tetragonal AgPd2W in P4/mmm / r2SCAN meta-GGA (remark: metallic, and in good metals electrons carry most of the heat) / κe (Wiedemann–Franz, 300 K) 66 W/m-K / B/G 2.54 / longitudinal sound velocity 4.55 km/s / transverse elastic wave velocity vt 2.31 km/s / mean sound velocity vm 2.59 km/s / Debye temperature (ΘD) 309 K / minimal lattice thermal conductivity (k_min) 0.82 W/m-K
tetragonal AlMgNi2 in P4/mmm / r2SCAN meta-GGA (remark: metallic, and in good metals electrons carry most of the heat) / κe (Wiedemann–Franz, 300 K) 110 W/m-K / B/G 2.31 / longitudinal sound velocity 5.98 km/s / transverse elastic wave velocity vt 3.13 km/s / mean sound velocity vm 3.50 km/s / Debye temperature (ΘD) 447 K / minimal lattice thermal conductivity (k_min) 1.2 W/m-K
tetragonal SnTaTi2 in P4/mmm / r2SCAN meta-GGA (remark: metallic, and in good metals electrons carry most of the heat) / κe (Wiedemann–Franz, 300 K) 25 W/m-K / B/G 2.13 / longitudinal sound velocity 4.99 km/s / transverse elastic wave velocity vt 2.68 km/s / mean sound velocity vm 3.00 km/s / Debye temperature (ΘD) 340 K / minimal lattice thermal conductivity (k_min) 0.84 W/m-K
tetragonal In3MgSr in I-4m2 / r2SCAN meta-GGA (remark: metallic, and in good metals electrons carry most of the heat) / κe (Wiedemann–Franz, 300 K) 39 W/m-K / B/G 1.51 / longitudinal sound velocity 3.83 km/s / transverse elastic wave velocity vt 2.27 km/s / mean sound velocity vm 2.51 km/s / Debye temperature (ΘD) 247 K / minimal lattice thermal conductivity (k_min) 0.51 W/m-K